[r²SCAN] La2Mo2O9 [P1] (remark: signs depend on the cell's orientation): second-harmonic coefficient (d22) = 0.74 pm/V, second-harmonic coefficient (d32) = -0.69 pm/V, second-harmonic coefficient (d14) = -0.64 pm/V, second-harmonic coefficient (d16) = -0.62 pm/V
[r²SCAN] GeO6ScTa [P42nm] (remark: signs depend on the cell's orientation): second-harmonic coefficient (d33) = -4.67 pm/V, second-harmonic coefficient (d31) = -1.26 pm/V
[r²SCAN] α-platinic oxide [P63mc] (remark: signs depend on the cell's orientation): second-harmonic coefficient (d31) = -5.10 pm/V, second-harmonic coefficient (d33) = -3.06 pm/V
[r²SCAN] Ag2BiLaO2S2 [P4mm] (remark: signs depend on the cell's orientation): second-harmonic coefficient (d31) = 53.6 pm/V, second-harmonic coefficient (d33) = -10.4 pm/V
[r²SCAN] GeS4Si [I-4] (remark: signs depend on the cell's orientation): second-harmonic coefficient (d14) = 18.4 pm/V, second-harmonic coefficient (d31) = -8.76 pm/V